First-principles data

Within GGA-PBEsol, Hf3TiO8 in No. 221 is found to have a unit cell volume (12 atoms) of 123.1 Å³. Ni3RuSb3 in P21 was studied in GGA-PBEsol, where its unit cell volume equals 225.3 Å³ and its number of atoms in the cell equals 14.